{"compound": "Cs₃KBr₄", "space_group": "Pm3̄m", "method": "PBE+D3", "remark": "doubtful: it includes the strain energy of another functional's geometry", "mixing energy relative to KBr and CsBr in the Fm3̄m structure [meV atom⁻¹]": 21.98}